PBEsol run on MgZn2PBr3 (No. 6) finished: unit cell volume = 186.1 Å³, number of formula units Z = 1
vdW-DF run on vacancy-ordered double perovskite rubidium hexabromotellurate (No. 225) finished: unit cell volume = 1322 Å³, number of atoms in the cell = 36, volume per atom = 36.73 Å³
r2SCAN run on Co2RhNi2Al5 (Amm2) finished: unit cell volume (20 atoms) = 237.8 Å³
PBEsol run on thallium bismuth sulfide (No. 166) finished: unit cell volume (hexagonal axes, 12 atoms) = 313.6 Å³, volume per atom = 26.14 Å³
PBE run on diiron phosphide (No. 129) finished: unit cell volume (Z = 2) = 67.68 Å³, volume per atom = 11.28 Å³
PBEsol run on Co4B3 (No. 15) finished: unit cell volume (28 atoms) = 224.9 Å³
MACE-MPA-0 (machine-learned potential) run on TaCo6Ge6 (No. 191) finished: unit cell volume = 169.0 Å³, number of atoms in the cell = 13, volume per atom = 13.00 Å³
r2SCAN run on Ti8C3P2N3 (No. 164) finished: unit cell volume = 176.5 Å³, number of atoms in the cell = 16
SCAN run on theta-TaN (P-6m2) finished: unit cell volume (2 atoms) = 21.36 Å³, volume per atom = 10.68 Å³
AM05 run on hafnium(IV) nitride (No. 166) finished: unit cell volume (hexagonal axes) = 247.3 Å³, number of atoms in the cell = 21, volume per atom = 11.78 Å³
r2SCAN+rVV10 run on Cs2AuRhI6 (No. 225) finished: unit cell volume = 1450 Å³, number of atoms in the cell = 40
PBE+D3(BJ) run on W3MoS2Se6 (P3m1) finished: unit cell volume = 229.8 Å³, number of formula units Z = 1, volume per atom = 19.15 Å³